| Compound | Symmetry | System | Theory | Isotropic part of the surface stress tensor (positive for tension) [N/m] |
|---|---|---|---|---|
| Nb8Ru (1 0 0) surface | I4/mmm | 3 Nb termination above Nb2Ru | r2SCAN | 2.3 |